DFT (r2SCAN) run on orthorhombic Hf2Al3 in Fdd2, #43, (111) face, Al termination above Al and Hf finished: work function Φ = 4.41 eV
DFT (r2SCAN) run on hexagonal YAuSn in P63mc, #186, (10-12) face, Au termination above Sn finished: work function Φ = 3.81 eV
DFT (r2SCAN) run on LiGe in I41/amd, (114) surface finished: work function Φ = 3.81 eV
DFT (r2SCAN) run on orthorhombic BaAg2GaSn in Imm2, #44, (001) face, a half-occupied layer of Ag termination above Sn finished: work function Φ = 4.42 eV
WC run on tetragonal Mg3HfPd4 in P4/mmm, #123, (110) face, film thickness 9.2 Å finished: work function Φ = 3.78 eV
r²SCAN+rVV10 run on cubic Nd3Au3Bi4 in I-43d, #220, (110) face, a half-occupied layer of Bi termination above NdAu finished: work function Φ = 4.26 eV
DFT (r2SCAN) run on MgCu2-type ZrZn2, (110) face, ZrZn termination above Zn finished: work function Φ = 3.82 eV
DFT (r2SCAN) run on orthorhombic Ba2SrPt in Pnna, #52, (011) face, Sr termination above Ba finished: work function Φ = 2.45 eV
DFT (r2SCAN) run on tetragonal LaGa2Al2 in I4/mmm, #139, (114) face finished: work function Φ = 3.63 eV
r²SCAN+rVV10 run on trigonal AgMnSe2 in P-3m1, #164, (10-10) face, film thickness 13.0 Å finished: work function Φ = 5.51 eV
rVV10 run on Hf2V2S4Te3Se, freestanding sheet (remark: doubtful) finished: work function Φ = 5.27 eV
DFT (r2SCAN) run on monoclinic CaIn3Bi2 in C2/c, #15, (001) face, film thickness 13.2 Å finished: work function Φ = 3.99 eV
hybrid DFT (HSE06) run on monoclinic Ca2Ir2Al3 in C2/m, #12, (100) face, film thickness 9.4 Å finished: work function Φ = 3.41 eV
DFT (LDA) run on tetragonal V3Si2 in P4/mbm, #127, (100) face, film thickness 9.5 Å finished: work function Φ = 4.43 eV
DFT (r2SCAN) run on orthorhombic AlTi2O5 in Cmcm, #63, (100) face finished: work function Φ = 3.24 eV
DFT (r2SCAN) run on trigonal Ti3TaAl2 in P-3m1, #164, (11-20) face, Ti3TaAl2 termination above Ti3TaAl2 finished: work function Φ = 4.55 eV
DFT (r2SCAN) run on hexagonal Co2BeGe in P-6m2, #187, (11-21) face finished: work function Φ = 4.72 eV
r²SCAN+D3(BJ)-ATM run on Pd2CuAl in I4/mmm, (100) surface, 12.0 Å film finished: work function Φ = 4.62 eV
DFT (PBEsol) run on tetragonal Ba2Rh in P42/mnm, #136, (101) face, film thickness 7.7 Å finished: work function Φ = 2.20 eV
DFT (PBEsol) run on hexagonal YbAuSb in P63mc, #186, (10-10) face, film thickness 16.1 Å finished: work function Φ = 4.40 eV
DFT (r2SCAN) run on orthorhombic Pd2Al in Pnma, #62, (001) face, Pd termination above Al finished: work function Φ = 4.48 eV
DFT (r2SCAN) run on Hf6TcFe5 in Immm, (123) surface, no spin finished: work function Φ = 4.40 eV
DFT (r2SCAN) run on Ag7Cu2 in P-1, (100) surface, 4.8 Å film (remark: doubtful: a label or description may not fit the structure that was computed) finished: work function Φ = 4.05 eV
r²SCAN+SOC run on Au8ZnAl2 in P-1, (001) surface, 13.2 Å film finished: work function Φ = 4.95 eV
DFT (r2SCAN) run on hexagonal TmAgSi in P-62m, #189, (10-10) face, Ag termination above Si finished: work function Φ = 4.18 eV
DFT (r2SCAN) run on Pd3Ge in Cmcm, (001) surface, ending in Pd over PdGe finished: work function Φ = 4.33 eV
r²SCAN+rVV10 run on tetragonal SrThSbS in P4/nmm, #129, (001) face finished: work function Φ = 1.58 eV
DFT (r2SCAN) run on NiPtSi2 in P21/m, (011) surface, no spin finished: work function Φ = 4.87 eV
r²SCAN+rVV10 run on orthorhombic LaYbSe3 in Cmcm, #63, (011) face finished: work function Φ = 6.08 eV
DFT (PBEsol) run on cubic TiNb3 in Fm-3m, #225, (110) face, film thickness 18.4 Å finished: work function Φ = 4.60 eV
DFT (r2SCAN) run on TaGeSi in P3212, (2-1-11) surface finished: work function Φ = 4.37 eV
DFT (r2SCAN) run on beta-TiFeH in Pmma, #51, (101) face, H termination above Fe finished: work function Φ = 4.09 eV